Calculated properties

Within r²SCAN, BaAg in Pnma is found to have a phonon energy at which the cumulative resistivity at 77 K reaches 50% of its total of 6.8 meV.
Within r2SCAN with spin–orbit coupling, AgMnO4 in P21/c (remark: The undoped crystal's own electrons and holes change the coefficient by 10 μV/K or more up to 10¹⁸ per cm³ at 600 K and up to 10²⁰ at 900 K, and the second set's often at heavier doping and lower temperature too. Those values hang on the gap, and on giving electrons and holes the same relaxation time. r2SCAN usually makes a gap too narrow. HSE06 gives these bands a gap of 1.41 eV) is found to have an undoped Seebeck coefficient along the best-conducting direction at 600 K of 219 uV/K, an undoped Seebeck coefficient along the best-conducting direction at 900 K of 147 uV/K, a zero-doping Seebeck coefficient at 600 K in the second most conductive principal direction of -21 uV/K, an undoped Seebeck coefficient along the third-best conducting direction at 600 K of 306 uV/K and an undoped Seebeck coefficient along the third-best conducting direction at 900 K of 235 uV/K.
Within HSE06, Zn4Be3Si3O12S in P-43n is found to have a calculated lowest direct bandgap of 5.91 eV and a calculated energy gap including spin-orbit interaction of 5.84 eV.
Within HSE06, Ba3Ca2As4 in C2/m is found to have a calculated energy gap of 0.38 eV.
Cs2RbP2 in C2/c was studied in r2SCAN+rVV10, where its N(E_F) equals 0.16 per eV per atom.
A neutral Ga monovacancy (site 4 of 5) in In2Ga5AlP8 in P3m1 (48-atom cell) was studied in PBEsol (remark: doubtful), where its total spin magnetic moment of the cell equals 0.125 μB and its highest spin magnetic moment among all atomic sites equals 0.043 μB.
BaCa2Sb2 in P-3m1 (at 300 K) was studied in r2SCAN+rVV10, where its phonon thermal conductivity (κ_ph) equals 3.4 W m⁻¹ K⁻¹, its k_L (no isotope scattering) equals 3.4 W m⁻¹ K⁻¹, its κ_L at 100 nm grain size equals 2.3 W m⁻¹ K⁻¹, its thermal diffusivity due to phonons equals 3.3 mm²/s, its isochoric heat capacity per unit volume equals 1.04 MJ/(m³ K) and its specific-heat-weighted anharmonic phonon linewidth in percent of frequency equals 1.2.
Ba2ScAlO5 in Imma was studied in MACE-MPA-0 (machine-learned potential), where its ΔE_f equals -3.20 eV per atom.
La2MgMoO6 in P-1 was studied in r2SCAN+U, where its m_e* at 2° from c equals 1.7 m₀ and its effective electron mass in the b direction equals 2.8 m₀.
Within r²SCAN, Au2Zn3 in Cmcm is found to have a N(E_F) of 0.22 per eV per atom.
N on the Se site in BiRuSe in P21/c was studied in r2SCAN with HSE06 band edges, where its no. of unpaired electrons for defect charge +1 equals 0.00, its no. of unpaired electrons for defect charge 0 equals 1 and its no. of unpaired electrons for defect charge -1 equals 0.00.
Within r²SCAN, La4YIn5 in P4/mmm is found to have a distance between the nearest yttrium and indium atoms of 3.25 Å and a distance between the nearest lanthanum and indium atoms of 3.42 Å.
ZrPdIn2 in Cmcm was studied in r²SCAN, where its reflectance dip wavelength equals 390 nm and its reflectance at the dip minimum equals 43 %.
A H interstitial in InTa(PO4)2(SO4) in Cc was studied in r2SCAN with HSE06 band edges, where its no-phonon line energy for hole trapping by the defect in charge state 0 equals 3.69 eV, its relaxation energy E_rel (hole capture, initial charge 0) equals 1.07 eV, its mean phonon energy ħω for hole capture at q = 0 equals 110 meV, its classical NMP hole-capture barrier (initial charge state 0) equals 1.60 eV, its emission maximum assuming radiative hole capture by a center of charge 0 equals 2.62 eV and its full width at half maximum of the emission band at 300 K for hole capture at charge 0 equals 0.82 eV.
Within HSE06, the (11-20) La3FeAlS7 surface in P63 (La-terminated, with La beneath, from the bulk band edges) is found to have a surface EA of 1.74 eV.
MnRhIr6 in P4/mmm was studied in r²SCAN, where its ΔE_f equals -0.11 eV per atom.